First-principles data

Crystal & Space group & Method & Remark & Result \\
\hline
monoclinic manganese tin oxide Mn$_{2}$SnO$_{6}$ & C2/m & r²SCAN+U & - & unit-cell volume 195.8 Å³; number of atoms in the cell 18; volume per atom 10.88 Å³ \\
SrTiF6 & R-3m & MACE-MPA-0 (machine-learned potential) & - & unit cell volume (hexagonal axes, Z = 3) 332.4 Å³ \\
triclinic Br$_{7}$FePbSb & P$\bar{1}$ & r²SCAN+rVV10 & - & volume of the unit cell (20 atoms) 630.6 Å³ \\
tetragonal AsCsMg$_{4}$P$_{2}$ & P4/mmm & r²SCAN+rVV10 & - & conventional cell volume 204.0 Å³; number of atoms in the cell 8; volume per atom 25.50 Å³ \\
Ag4Al3 & Fmmm & EAM (force field) & - & volume of the conventional unit cell 488.7 Å³; number of atoms in the cell 28 \\
orthorhombic Nb$_{6}$Mo$_{2}$WPt$_{3}$ intermetallic & Immm & r²SCAN & - & unit cell volume (Z = 2) 402.1 Å³ \\
monoclinic As$_{3}$Nb$_{3}$PSb$_{2}$Ta$_{3}$ & C2 & PET-MAD-S 1.6+D3(BJ) (machine-learned potential) & - & cell volume V 435.9 Å³; number of formula units Z 2 \\
Cs2TeO2F4 & I4/mmm & r²SCAN & doubtful: two programs disagree under PBEsol & unit-cell volume 388.3 Å³; number of formula units Z 2; volume per atom 21.57 Å³ \\